First-principles data

compound, symmetry, case, method, remark, defect formation energy [eV]
covellite CuS, P63/mmc, "neutral Cu vacancy, site 2c at 1/3 2/3 0.25, Cu-rich", r²SCAN, -, 0.8
Ag2CdSnTe2Se2, Fmm2, "neutral Ag vacancy, Ag-rich", r²SCAN+rVV10, -, 0.4
tetragonal Mo3Ta, P4/mmm, "neutral point defect Ta_Mo (next to 8 Mo), Ta-rich environment, 32 atoms per supercell", r²SCAN+D3(BJ)-ATM+SOC, doubtful: it includes the strain energy of another functional's geometry, -0.6
MgPtAs, F-43m, "neutral Mg vacancy, 48-atom cell, from the pure elements", PBEsol, doubtful, 1.1
orthorhombic VCu2KSe4, Ama2, "neutral point defect Vac_Cu, Cu-rich chemical potentials", r²SCAN, -, 1.1
rhombohedral AlSc2YN4, R-3m, "neutral point defect Al_Y, 32-atom cell, μ_i = μ_i(pure element)", LDA, doubtful: it includes the strain energy of another functional's geometry, 2.2
monoclinic Ga4In4SSe7, Cm, "neutral point defect S_In (site 3 of 4), 48-atom cell, μ_i = μ_i(pure element)", PET-OMat-S+D3(BJ) (machine-learned potential), -, 1.9
tetragonal Zn3Zr2, P4/mbm, "neutral point defect Zn_Zr, Zr-rich environment, 30 atoms per supercell", PBEsol, -, 1.9
monoclinic Al7GaN8, Cm, "neutral point defect V_N, Wyckoff position 4b (0.15, 0.25, 0.17), in the N-rich limit", r²SCAN, -, 5.8
trigonal SrH2S2, P-3m1, "neutral point defect V_Sr, 45-atom cell, μ_i = μ_i(pure element)", rVV10, -, 7.6
trigonal Ru2Sr4O9, P321, "neutral point defect V_Ru, Ru-rich chemical potentials", r²SCAN, -, 6.8
rhombohedral PtRu, R-3m, "neutral point defect Pt_Ru, Pt-rich environment, 32 atoms per supercell", PET-OMat-S (machine-learned potential), -, -0.2
tetragonal BiF5, I4/m, "neutral point defect V_F, Wyck. 8h, x/a = 0.1, y/b = 0.3, z/c = 0, F-rich chemical potentials", r²SCAN+rVV10, -, 1.9
cubic Zr4O, Pm-3m, "neutral point defect V_Zr (12-fold site), O-rich environment, 40 atoms per supercell", HSE06, doubtful: it includes the strain energy of another functional's geometry, 1.4
orthorhombic ScGe, Cmcm, "neutral point defect V_Sc, Sc-rich chemical potentials", r²SCAN, -, 3.0
Y3GeTe2, P-3m1, "neutral Te-on-Ge antisite, 24-atom cell, from the pure elements", r²SCAN+SOC, -, -0.7
CsCl-type PbLi, -, "neutral point defect Li_Pb, Pb-rich environment, 32 atoms per supercell", PBEsol+SOC, doubtful: it includes the strain energy of another functional's geometry, 0.6
monoclinic NiTiSi4, C2/m, "neutral point defect Ni_Si (next to 1 Ni, 3 Si and 3 Ti), 36-atom cell, μ_i = μ_i(pure element)", PET-OMat-S (machine-learned potential), -, 0.3
rhombohedral HgCd2Se3, R3, "neutral point defect V_Cd (site 2 of 2), 24-atom cell, μ_i = μ_i(pure element)", SCAN+rVV10, doubtful: it includes the strain energy of another functional's geometry, 3.5
Sc6RuBi2, P-62m, "neutral Bi vacancy, 27-atom cell, from the pure elements", r²SCAN, -, 3.4
monoclinic BiBaO3, C2/m, "neutral point defect V_O, Wyckoff 4i, x = 0.26, y = 0, z = 0.19, oxygen-rich growth", r²SCAN, -, 1.8
In4PAsSb2, P-4m2, "neutral In-on-Sb antisite, 32-atom cell, from the pure elements", PBEsol+D3, doubtful: it includes the strain energy of another functional's geometry, 1.3
tetragonal Ga2ZnY, P4/mmm, "neutral point defect Ga_Zn, 32-atom cell, μ_i = μ_i(pure element)", PBEsol, -, -0.4
hexagonal Y3TlN2, P63/mmc, "neutral point defect V_N, N-rich chemical potentials", r²SCAN, -, 4.6